DFT results

With self-consistent phonons (a learned potential corrected by r2SCAN+rVV10, on DFT's structure as the potential relaxed it when warm), we obtain for rhombohedral BaSrPtZn (#160) (temperature: 300) a minimum T with no imaginary phonon modes (SCPH + r²SCAN-corrected MLIP) of 0.0 K and an anharmonicity measure σ^A at 300 K without zero-point motion (SCPH, r2SCAN-corrected potential) of 0.25.